Calculated properties

CuLiTe2Zn (P-4m2) by HSE06 → unit-cell volume (5 atoms) 118.8 Å³
Mg5Zn2O7 (Pmmn) by r²SCAN → unit-cell volume (Z = 2) 263.8 Å³
Cu3NaS2 (R-3m) by PET-OMat-S (machine-learned potential) → unit-cell volume (hexagonal axes) 302.5 Å³, number of formula units Z 3, volume per atom 16.81 Å³
CdHg (P6_3/mmc) by r2SCAN+rVV10 → unit-cell volume 90.08 Å³, number of formula units Z 2, volume per atom 22.52 Å³
MgYCuAs2 (P3m1) by MS-B86bl → unit-cell volume 104.3 Å³, number of atoms in the cell 5
Pd16S7 (I-43m) by r²SCAN → unit-cell volume (Z = 2) 734.2 Å³, volume per atom 15.96 Å³
Be4P2S (I-4m2) by r2SCAN+rVV10 → unit-cell volume (Z = 2) 187.9 Å³, volume per atom 13.42 Å³
NaLi3Pd2H6 (Pmm2) by r²SCAN → unit-cell volume 119.9 Å³, number of formula units Z 1
B3Ca3N6Sr2 (Fmmm) by r2SCAN+rVV10 → unit-cell volume 820.4 Å³, number of atoms in the cell 56
Sc4As3S (Cmmm) by r²SCAN → unit-cell volume (Z = 2) 317.3 Å³
Pt2SSe (P-4m2) by r²SCAN → unit-cell volume 80.44 Å³, number of formula units Z 1
Cs2NaGaP2 (Ibam) by HSEsol → unit-cell volume (24 atoms) 683.5 Å³